Calculated properties

Compound, Space group, Theory, Energy of formation [eV per atom]
Sr3Co4Ge4, I-43m, r²SCAN, -0.34
BaBeP2O7, P-1, r²SCAN, -2.85